First-principles data

intermetallic Ti<sub>5</sub>NbIn<sub>4</sub> (P4/mmm, #123) / r2SCAN + SOC / MAE/V 0.49 MJ/m³ / magnetocrystalline anisotropy (MCA) 0.19 meV per magnetic atom / spin-only magnetisation 0.08 T
2H-CuO<sub>2</sub>Y (P6<sub>3</sub>/mmc, #194), interstitial Cu (Cu<sub>i</sub>) / r2SCAN with HSE06 band edges (remark: further charges may be stable) / donor level (+1/0) above E<sub>v</sub> 2.70 eV / donor ionization energy (+1/0) 1.25 eV
O<sub>6</sub>PrSbSr<sub>2</sub> (P2<sub>1</sub>/c, #14) / r2SCAN / avg. on-site spring constant k of Sr 105 N/m / avg. on-site spring constant k of Pr 242 N/m / avg. on-site spring constant k of Sb 564 N/m / avg. on-site spring constant k of O 172 N/m
Au<sub>3</sub>C<sub>2</sub>O<sub>8</sub> (P2<sub>1</sub>/c, #14) / r2SCAN shifted to the HSE06 gap / zero-frequency electronic refractive index 2.66 / high-frequency relative permittivity 7.10 / Δn (long-wavelength limit) 0.935 / 589 nm birefringence 1.338 / optical absorption edge at 1 μm⁻¹ (direct transitions only) 1.12 eV / computed absorption threshold measured from the band-gap energy 0.04 eV
actinium aluminum fluoride AcAlF<sub>6</sub> (R-3m, #166) / r2SCAN / formation energy relative to the convex hull 0.0 meV per atom / cohesive energy E<sub>c</sub> 5.77 eV per atom / density 6.25 g/cc / SOC-corrected formation energy -4.220 eV per atom
Sn2OF2 (C2/m) / HSE06 / computed min. direct gap 3.295 eV
uranium cobalt silicide UCo<sub>3</sub>Si<sub>2</sub> (C2/m, #12) / PBEsol / density 9.95 g/cc / energy relative to competing phases 50 meV per atom / density of states at the Fermi energy 0.75 per eV per atom
SrCa3Au4 (P4/mmm) / r2SCAN / ε<sub>1</sub> at 633 nm -4.2 / imaginary part of the dielectric constant at a wavelength of 633 nm 4.0
F<sub>13</sub>KSb<sub>4</sub> (I-4, #82) / r2SCAN / mean net atomic charge of K from Bader analysis 0.93 e / mean net atomic charge of Sb from Bader analysis 2.25 e / mean net atomic charge of F from Bader analysis -0.76 e
silver fluoride AgF (I4/mmm, #139) / LDA / computed band gap 0.00 eV [experimental value: AgF (phase not stated): band gap = 2.8 eV (single crystal, indirect)]
intermetallic RuZn<sub>13</sub> (C2/m, #12) / r2SCAN / unscreened plasma frequency 4.72 eV / r.m.s. Fermi speed 7.40 ×10⁵ m/s / figure of merit ρ<sub>0λ</sub> 17.7 ×10⁻¹⁶ Ω m² / minimum plasma energy ħω_p 4.34 eV / largest principal plasma frequency 5.20 eV / resistivity scaling figure of merit ρλ for the best axis 15.6 ×10⁻¹⁶ Ω m²
BiBrO<sub>2</sub>Sr (P2<sub>1</sub>/m, #11), (010) surface, 8.5 Å thin film / HSE12 / surface electron affinity 1.96 eV
cadmium cobalt oxide Cd<sub>2</sub>CoO<sub>4</sub> (P2<sub>1</sub>/c, #14) / r2SCAN+U / electron effective mass at 19° from the normal to the ab plane 2.4 m_0 / electron effective mass along b 4.0 m_0 / conduction-band effective mass at 19° from the a axis 6.2 m_0
intermetallic TiW<sub>2</sub>Al<sub>6</sub> (C222, #21), at 6 GPa / SCAN / computed band gap 0.00 eV
amorphous Si90Ba10 oxynitride with 55% N / r2SCAN+rVV10 (remark: a learned potential made the glass; this method failed its lab check; its conductivities tend to be low) / vibrational thermal conductivity at 100 K in the Allen–Feldman model 0.388 W m-1 K-1 / vibrational thermal conductivity at 150 K in the Allen–Feldman model 0.605 W m-1 K-1 / vibrational thermal conductivity at 200 K in the Allen–Feldman model 0.769 W m-1 K-1 / vibrational thermal conductivity at 250 K in the Allen–Feldman model 0.893 W m-1 K-1 / vibrational thermal conductivity at 400 K in the Allen–Feldman model 1.11 W m-1 K-1 / vibrational thermal conductivity at 500 K in the Allen–Feldman model 1.19 W m-1 K-1
intermetallic Fe<sub>2</sub>Ni<sub>9</sub>Ir (P4/mmm, #123) / r2SCAN / magnetization M 1.17 μB per atom
gaspéite (CNiO<sub>3</sub>), evaluated at temperature T = 300 K / r2SCAN+U / median MFP of heat-carrying phonons 26 nm / median group velocity v<sub>g</sub> of the heat carriers 3.8 km s⁻¹ / median lifetime of heat-carrying phonons 6.2 ps
calcium lanthanum carbide CaLa<sub>2</sub>C (P-3m1, #164) / r2SCAN / EFG asymmetry (C) 0.00
palladium oxide PdO<sub>2</sub> (Pnma, #62), (101) surface / RPBE (remark: relaxed again to a volume 8% larger than its try's) / OH adsorption energy (RPBE) 1.13 eV / OOH adsorption energy (RPBE) 4.05 eV / difference in adsorption energies ΔΔE_ads(OH − OOH) at the RPBE level -2.93 eV
intermetallic V<sub>2</sub>W<sub>2</sub>Cr (C2/m, #12) / r2SCAN / computed band gap 0.00 eV
zirconium sulfide Zr<sub>5</sub>S<sub>8</sub> (R-3m, #166) / r2SCAN / bare Drude plasma energy 3.62 eV / minimum principal-axis bare plasma energy ħω_p,min 3.44 eV / lowest plasmon excitation energy 19.92 eV / total solar absorptance of an opaque surface 60 % / daylight transmittance of a 10 nm film 73 % / energy width ΔE of the hyperbolic window 0.00 eV
Ba3BiO6 (R-3) / r2SCAN / product of resistivity and electron mean free path along the least favourable axis 89.5 ×10⁻¹⁶ Ω m² / transport spin polarization -100 %
ZrTa3N6 (P21/m) / r2SCAN / C<sub>11</sub> 500 GPa / C<sub>12</sub> 154 GPa / C<sub>13</sub> 209 GPa / C<sub>22</sub> 574 GPa / C<sub>23</sub> 174 GPa / C<sub>33</sub> 514 GPa
1T-PtS2 (P-3m1) / optB86b-vdW / magnetization M 0.00 μB per atom
CaLaAuSi3 (calcium lanthanum gold silicide) (Fmmm) / r2SCAN / unscreened plasma frequency 3.13 eV / r.m.s. Fermi speed 4.66 ×10⁵ m/s / figure of merit ρ<sub>0λ</sub> 24.5 ×10⁻¹⁶ Ω m² / minimum plasma energy ħω_p 2.65 eV / largest principal plasma frequency 3.42 eV / resistivity scaling figure of merit ρλ for the best axis 20.1 ×10⁻¹⁶ Ω m²
S<sub>2</sub>Sc<sub>2</sub>Te (Immm, #71) / GW (G0W0 from r2SCAN) / computed smallest direct band-gap energy E<sub>g</sub>,dir 2.43 eV / VBM quasiparticle weight Z 0.76 / quasiparticle residue at the bottom of the conduction band 0.74 / computed band gap with SOC 1.91 eV / computed minimum direct band gap with spin-orbit coupling 2.35 eV
As<sub>2</sub>PSc<sub>6</sub>Se<sub>3</sub> (C2/m, #12) / r2SCAN / C<sub>11</sub> 190 GPa / C<sub>12</sub> 36.0 GPa / C<sub>13</sub> 39.4 GPa / C<sub>22</sub> 169 GPa / C<sub>23</sub> 67.7 GPa / C<sub>33</sub> 162 GPa
Zr4NbZn3 (P4/mmm) / r2SCAN / shear modulus 35.6 GPa / Young's modulus E 96.5 GPa / Poisson ratio 0.36 / density 7.16 g/cc / incompressibility K 112 GPa / universal elastic anisotropy index 3.7
intermetallic YCu<sub>2</sub>In<sub>3</sub> (P6/mmm, #191) / r2SCAN / Fermi-level density of states 0.33 per eV per atom
CaGe<sub>2</sub>IrSi (I4mm, #107) / r2SCAN / abs. cross section per particle volume (small sphere in water, 400–700 nm) 17 μm²/μm³ / abs. cross section per particle volume (small sphere in water, 700–1350 nm) 4.0 μm²/μm³
CrP<sub>2</sub>RbS<sub>7</sub> (C2, #5) / r2SCAN shifted to the HSE06 gap / optical absorption edge at 1 μm⁻¹ (direct transitions only) 3.14 eV / computed absorption threshold measured from the band-gap energy 0.06 eV / optical absorption edge at 10 μm⁻¹ (direct transitions only) 3.50 eV / direct optical absorption coefficient α at λ = 589 nm 0.00 per μm / ideal solar cell efficiency η (thickness L = 0.5 μm, direct absorption) 3.1 %
fcc Cu, evaluated at temperature T = 600 K / r2SCAN / median MFP of heat-carrying phonons 4.0 nm / median group velocity v<sub>g</sub> of the heat carriers 2.5 km s⁻¹ / median lifetime of heat-carrying phonons 1.4 ps